DFT results

an optimally tuned hybrid with spin-orbit coupling run on Bi2NbO4(AsO4) (I-4, tetragonal) finished: calculated E_gap = 4.01 eV
DFT-r2SCAN run on Na2Sr2Ir2O9 (P321, trigonal) finished: density = 6.57 g/cm³, energy relative to competing phases = 27 meV per atom, atomisation energy per atom = 4.72 eV per atom
DFT-PBEsol run on Ag2In (R-3m, rhombohedral) finished: Fermi velocity averaged over the Fermi surface = 11.49 10⁵ m/s, polarization-averaged intraband plasma energy = 8.601 eV, ħω_p,ab = 8.768 eV, ħω_p,c = 8.255 eV, product of resistivity and electron mean free path, averaged over directions = 8.670 10⁻¹⁶ Ω m², in-plane ρλ product = 8.132 10⁻¹⁶ Ω m²
r²SCAN+U run on A-site-ordered perovskite LaCu3Cr4O12 finished: density = 6.18 g/cm³, energy relative to competing phases = -26 meV per atom
DFT-r2SCAN run on LiBH4 (lithium tetrahydridoborate) (Cc, monoclinic) finished: average volume per atom = 8.3 Å³ per atom
r²SCAN+rVV10 run on In3S4 (Fd-3m, cubic) finished: magnetic moment per atom = 0.00 μB per atom
DFT-PBEsol run on rock-salt zirconium(III) nitride, under 8 GPa pressure finished: ρ(300 K) = 10.0 uOhm cm; vs experimental value: ZrN (Fm-3m) at ambient pressure: resistivity = 14 μΩ cm (298 K)
PET-OMat-S (machine-learned potential) run on TiC2 (titanium dicarbide) (P6/mmm, hexagonal) (remark: doubtful: it relaxed to a cell whose proportions differ from the given one's by over 8%; without LO-TO splitting) finished: highest optical phonon frequency at Γ = 1245 1/cm